DFT results

Mn3TiVZr in P-3m1 | PBEsol+DMFT at 600 K with a fixed double counting | smaller of the magnetic-ion shares of the valence and conduction band edge states in DMFT, taken as 0 when no gap exists or a wide band sets it: 0.00 % | electronic heat capacity coefficient by DMFT: 41.4 mJ/(mol K²)
H2Hf2MnV3 in C2/m, double counting: fixed, bands: r2scan, kelvin: 600 | r2SCAN+DMFT at 600 K with a fixed double counting | smaller of the magnetic-ion shares of the valence and conduction band edge states in DMFT, taken as 0 when no gap exists or a wide band sets it: 0.00 % | electronic heat capacity coefficient by DMFT: 8.8 mJ/(mol K²)